Computed values

Formula & Symmetry & System & measured & Theory & Remark & Result \\
\hline
tetragonal Gd2ReO5 & #85 & - & - & r²SCAN and HSE06 & - & max. polar LO freq. 777 cm⁻¹ \\
YAG (yttrium aluminium garnet) & - & Ru substituting for Y (Ru_Y), in the growth that favours it most & - & r²SCAN with HSE06 band edges & - & charge-state -3 formation energy (EF at the VB maximum) 17.58 eV \\
monoclinic Y2MgTe4 & #12 & - & - & HSE06 + SOC & - & Seebeck coefficient at zero doping and T = 900 K -36 μV/K \\
spinel MgSc2S4(100)/cubic BaSe(100) & - & - & - & r²SCAN+rVV10 with HSE06 band edges & - & band offset VBM(MgSc2S4) − VBM(BaSe) -1.34 eV; band offset CBM(MgSc2S4) − CBM(BaSe) -1.40 eV \\
orthorhombic rubidium difluorophosphate & #62 & conduction-band electrons & - & r²SCAN + SOC & - & Seebeck coefficient S at T = 900 K and doping concentration 1e+18 cm⁻³ -557 μV/K; Seebeck coefficient S at T = 900 K and doping concentration 1e+19 cm⁻³ -360 μV/K; Seebeck coefficient S at T = 900 K and doping concentration 1e+20 cm⁻³ -175 μV/K \\
monoclinic silicon(IV) oxide & #14 & - & - & DFT-r2SCAN & - & electron DOS effective mass 0.54 m₀; effective density of states in the conduction band at 300 K 9.9e+18 per cm³; energy separation between the two lowest conduction bands 2.21 eV; effective mass of holes 3.7 m₀; density of states effective mass of holes 3.4 m₀; Nv at 300 K 1.6e+20 per cm³ \\
tetragonal FeSc4Cl5 & #134 & - & - & DFT-r2SCAN & - & average QTAIM atomic volume of Fe 25.3 Å^3; average QTAIM atomic volume of Sc 11.5 Å^3; average QTAIM atomic volume of Cl 28.7 Å^3 \\
cubic RhPdCuAl & #216 & +3% biaxial strain in the (111) plane & - & DFT-PBEsol & - & lowest q = 0 optical phonon frequency ν_opt (minus sign if imaginary) 153.4 cm⁻¹ \\
tetragonal Ca2ScPd3 & #123 & - & - & DFT-r2SCAN & - & bulk modulus B0 72 GPa \\
tetragonal ScMg4Pt15 & #123 & - & - & DFT-r2SCAN & - & average volume per atom 15.3 A^3/atom \\
tetragonal SrTe3O8 & #84 & vacant O site (Va_O), site 8k at 0.19 0.59 0.19, in the growth that favours it most & - & r²SCAN with HSE06 band edges & further charges may be stable & charge-state +2 formation energy (EF at the VB maximum) -2.03 eV; charge-state +1 formation energy (EF at the VB maximum) -0.40 eV; charge-state 0 formation energy (EF at the VB maximum) 0.84 eV \\
Zn(NO3)2 & Pa-3 & - & formation enthalpy -483.7 kJ/mol (298 K) & DFT-r2SCAN & - & ΔHf -0.58 eV per atom \\
monoclinic palladous sulfate & #15 & - & - & DFT-r2SCAN & - & max. polar LO freq. 1154 cm⁻¹ \\
trigonal Sc2SBr2 & #156 & - & - & rev-vdW-DF2 & - & magnetic moment per atom 0.00 μB/atom \\
CsGaSe2-mC64 & #15 & - & - & r²SCAN+rVV10 & - & elastic constant C44 10.4 GPa; elastic constant C55 10.4 GPa; elastic constant C66 26.6 GPa; elastic constant C15 0.0 GPa; elastic constant C25 0.0 GPa; elastic constant C35 0.0 GPa \\
tetragonal AgAl3As2Se2 & #115 & at 600 K & - & DFT-r2SCAN & - & cubic anharmonic force as a percentage of the harmonic force at classical thermal displacements 26; percent 4-phonon contribution to τ⁻¹ of heat-carrying phonons 33; tunnelling contribution as a percentage of thermal conductivity 15 \\
hexagonal MoIr3 & #194 & - & - & DFT-r2SCAN & - & rms vibrational amplitude of molybdenum along a single axis at T = 0 K 0.030 Å; rms vibrational amplitude of iridium along a single axis at T = 0 K 0.025 Å \\
trigonal Nb5RuCN5 & #156 & - & - & PET-OMat-S (machine-learned potential) & - & ΔHf -0.65 eV per atom \\
cubic Ca6PtO8 & #225 & at 600 K & - & DFT-r2SCAN & - & frequency ω at which the normalized cumulative κL reaches 50% 72 cm⁻¹; frequency ω at which the normalized cumulative κL reaches 90% 248 cm⁻¹ \\
orthorhombic InSbS3 & #62 & - & - & r²SCAN+rVV10 & - & S 3p electron count per atom (filled states) 4.6; occupied S 3p band centre relative to the VBM -2.28 eV \\
half-Heusler MgPdSb & F-43m & - & - & PBEsol + SOC & - & free-carrier plasma frequency 6.0 eV; root-mean-square Fermi velocity 0.82 ×10⁶ m/s; N_↑(EF) + N_↓(EF) 0.41 per eV per atom; electron-phonon interaction constant λel-ph 0.34; electron–phonon transport coupling constant λtr 0.33; energy below which phonons contribute 50% of the transport coupling constant λtr 14 meV \\
triclinic Li2C2N8·2H2O & #2 & at 300 K & - & r²SCAN+rVV10 & - & cubic anharmonic force as a percentage of the harmonic force at classical thermal displacements 11 \\
hexagonal BaTiO3 & P63/mmc & Ta on Ti's site, site 2a at 0 0 0, in the growth that favours it most & - & r²SCAN with HSE06 band edges & further charges may be stable; The perfect crystal gains by a distortion that a defect or a carrier set off in another calculation, so it is probably unstable at 0 K, and these numbers are for the undistorted form & charge-state +1 formation energy (EF at the VB maximum) -3.03 eV \\
triclinic Dy2Te4SO14 & #2 & - & - & DFT-r2SCAN & - & zz component of the S electric-field-gradient tensor in its principal axis system -1.37 ×10²¹ V/m²; EFG asymmetry parameter η at the S site 0.57; magnitude of CQ(S) 2.30 MHz; highest S NQR frequency 1.21 MHz \\
tetragonal PbSiGe6 & #82 & -0.75% biaxial strain in the (110) plane & - & DFT-r2SCAN & - & density of states within about 0.2 eV of the Fermi energy 0.009 states/eV per atom; elastic strain energy 1.479 meV atom⁻¹; ⟨σ∥⟩ (tension positive) -1.148 GPa \\
NaCl-type PaN(100) grown on cubic LaN(100) & - & - & - & r²SCAN+rVV10 & this method failed a lab check: work of separation & work of separation (WoS) 1.68 J/m^2 \\
tetragonal BiOI & P4/nmm & on the r2SCAN+rVV10 structure & smallest direct gap 1.94 eV (298 K, optical absorption) & DD-r²SCANH with spin-orbit coupling & - & computed smallest direct gap 2.29 eV \\
monoclinic strontium chromate(VI) & #14 & conduction-band electrons & - & HSE06 + SOC & The electrons are so heavy that they may hop rather than move in bands, which the calculation assumes & Seebeck coefficient S at T = 300 K and doping concentration 1e+18 cm⁻³ -802 μV/K; Seebeck coefficient S at T = 300 K and doping concentration 1e+19 cm⁻³ -604 μV/K; Seebeck coefficient S at T = 300 K and doping concentration 1e+20 cm⁻³ -406 μV/K; Seebeck coefficient S at T = 300 K and doping concentration 1e+21 cm⁻³ -210 μV/K \\
monoclinic C11H16ClN5O2 & #9 & - & - & r²SCAN+rVV10 & - & bulk modulus B0 14 GPa \\
tetragonal calcium tetrahydroborate & #84 & - & - & DFT-HSE06 & - & computed electronic band gap 6.57 eV \\
tetragonal Ba3Ta2S7 & #139 & - & - & r²SCAN+rVV10 & - & reflection dip wavelength λ_dip 700 nm; reflectance at the dip 9 % \\
tetragonal Cs2WBr4F2 & #139 & - & - & r²SCAN+U+rVV10 & - & effective mass of conduction electrons within the a–b plane 14 m₀; electron mass parallel to the c-axis 9.3 m₀ \\